- BiAgBaSe₃ (space group P2₁/m): r2SCAN+rVV10 and r2SCAN wavenumber of the most intense infrared band 102 cm-1, IIR of the strongest band 472 km/mol, IR intensity summed over all modes 1679 km/mol, frequency of the highest polar LO mode 181 cm-1
- monoclinic lanthanum orthotantalate, La vacancy (V(La)): DFT-HSE06 trap depth Ec − Et (3+/2+) 4.11 eV
- Na₂HOCl (space group P2₁/m): r2SCAN+D3(BJ) average high-frequency dielectric constant 2.374, zero-frequency electronic refractive index (directional average) 1.541
- Al₄Ga₃W₂ (space group C2/m): DFT-r2SCAN volume 15.0 Å^3/atom
- CdAgCuSiTe₄ (space group I4̄): DFT-HSE06 formation energy per atom -0.29 eV per atom
- Ag₂Au₂Mg₄SrBa (space group Amm2): MACE-MPA-0 (machine-learned potential) bulk modulus 37 GPa
- MnSO₄F (space group C2/c): r2SCAN+U shifted to the HSE06 gap theoretical blueshift of the absorption onset from the bandgap 0.92 eV, direct optical absorption onset E_onset at 10 μm⁻¹ 3.06 eV, coefficient of direct absorption for 589 nm light 0.028 per μm, limiting efficiency of a 0.5-micrometre-thick solar cell based on the direct absorption spectrum 6.2 %
- Sn₈PtNi₇ (space group P3̄m1): BEEF-vdW N(E) within ~0.4 eV of EF 0.462 states/eV per atom
- ScBiSn₂Se₂S₃ (space group Cm): GLLB-SC electron effective mass 0.25 m_0
- MoW₂Se₆ (space group P6̄m2), Mo vacancy (V(Mo)): r2SCAN+rVV10 with HSE06 band edges full width at half maximum of the emission band at 300 K for hole capture at charge -2 0.16 eV
- A15 AuV₃ (space group Pm3̄n): DFT-r2SCAN formation energy per atom -0.12 eV per atom
- PdBa₂S₃ (space group Immm): r2SCAN+rVV10 formation energy per atom -1.74 eV per atom